Simulation summary

Crystal	Functional	Ordinary refractive index at 589 nm	Refractive index at 589 nm for light polarized along c
Ruddlesden-Popper Cr2Sr3O7	r²SCAN+U shifted to the HSE06 gap	2.34	3.24